DFT results

Ra₂PbF₆ in Immm
functional: r2SCAN shifted to the HSE06 gap with spin–orbit coupling
refractive index along the a axis at 589 nm: 1.65
n_b(589 nm): 1.64
refractive index along the c axis at 589 nm: 1.65

Ba₃TeS₂ in Immm
functional: r2SCAN+rVV10 shifted to the HSE06 gap
refractive index along the a axis at 589 nm: 2.35
n_b(589 nm): 2.33
refractive index along the c axis at 589 nm: 2.35

BaVF₄ in Cmcm
functional: r2SCAN+U shifted to the HSE06 gap
refractive index along the a axis at 589 nm: 1.59
n_b(589 nm): 1.57
refractive index along the c axis at 589 nm: 1.60

KTaI₃Cl₃ in R3m
functional: r2SCAN+rVV10 shifted to the HSE06 gap
ordinary-ray index of refraction at a wavelength of 589 nm: 2.84
refractive index along the c axis at 589 nm: 2.35

RbZn₂NpBr₈ in R3̄
functional: r2SCAN+rVV10 shifted to the HSE06 gap
ordinary-ray index of refraction at a wavelength of 589 nm: 1.83
refractive index along the c axis at 589 nm: 1.86

Sr₂InSe₄ in P1̄
functional: r2SCAN+rVV10 shifted to the HSE06 gap
index of refraction at 589 nm for light polarized almost perpendicular to the ac-plane: 2.48
refractive index (589 nm, 13° from c): 2.62
refractive index at 589 nm nearly normal to the bc plane: 2.68

alpha-K₂ZnBr₄
functional: r2SCAN+rVV10 shifted to the HSE06 gap
n_b(589 nm): 1.75
n(589 nm) for E ⊥ bc: 1.75
refractive index along the c axis at 589 nm: 1.76

ordered Mg₀.₅Hg₀.₅SiP₂ in I4̄
functional: r2SCAN shifted to the HSE06 gap
ordinary-ray index of refraction at a wavelength of 589 nm: 3.51
refractive index along the c axis at 589 nm: 3.44

Cs2NaCl3 in Cmcm
functional: r2SCAN+rVV10 shifted to the HSE06 gap
refractive index along the a axis at 589 nm: 1.63
n_b(589 nm): 1.63
refractive index along the c axis at 589 nm: 1.62

C12H15Cl2O4P in P21
functional: r2SCAN+rVV10 shifted to the HSE06 gap
n_b(589 nm): 1.64
refractive index (589 nm, 39° from c): 1.71
index of refraction at 589 nm along a principal axis tilted 43° from a: 1.75

BaPdO₃ in P6₃/mmc
functional: r2SCAN shifted to the HSE06 gap
ordinary-ray index of refraction at a wavelength of 589 nm: 2.34
refractive index along the c axis at 589 nm: 2.63

Na₂DyWO₄(PO₄) in Ibca
functional: r2SCAN shifted to the HSE06 gap
refractive index along the a axis at 589 nm: 1.71
n_b(589 nm): 1.75
refractive index along the c axis at 589 nm: 1.72